Formula; Symmetry; System; Functional; Remark; Result
Sb(0001) on zircon-structured HfSiO4(101); -; -; r2SCAN+rVV10; this method failed a lab check: a work of adhesion's change between two substrates; "W_sep 0.460 J/m^2; Wad (capped at 2γ_metal) 0.464 J/m^2; wetting angle θ 57.0 deg"
ZnO; -; Cu migration by the interstitial mechanism, wurtzite, charge +1; RPA+ on HSE06's orbitals; this method missed its lab check; Em in the (0 0 1) plane 0.33 eV
Zr3Fe2Cu; P4/mmm; (110) face, 8.8 Å film; r2SCAN+rVV10; -; electron work function 4.08 eV
tetragonal BiOCl; P4/nmm; O self-interstitial, in the growth that favours it most; r2SCAN+rVV10 with HSE06 band edges; -; energy of defect formation with the Fermi level at the gap centre 2.39 eV